Computed values

Task: estimate the DFT-r2SCAN result for Y3Rh3Ga8 in No. 71.
Answer: conventional cell volume (Z = 2) 499.0 Å³ and volume per atom 17.82 Å³